First-principles data

According to r²SCAN with HSE06 band edges, C on P's site in IrP2 (P21/c) (site 4e at 0.17 0.12 0.81, in the growth that favours it most) has a formation energy with Fermi level at valence band top (charge 0) of 3.09 eV and a formation energy with Fermi level at valence band top (charge -1) of 3.10 eV. According to r²SCAN+rVV10 with HSE06 band edges, the Sr self-interstitial in ZnSr2P2 (Ibam) (at the chemical potential limit most favorable to the defect) (remark: further charges may be stable) has a formation energy with Fermi level at valence band top (charge +2) of 1.29 eV, a formation energy with Fermi level at valence band top (charge +1) of 2.58 eV and a formation energy with Fermi level at valence band top (charge 0) of 3.95 eV.